At the PBEsol+DMFT level, Zr2TiIr2In3 (space group Amm2) shows a γel of 7.248 mJ/(mol K²).

According to PBEsol+DMFT, CrFeIr2 (space group I-4m2) has a γel of 33.028 mJ/(mol K²).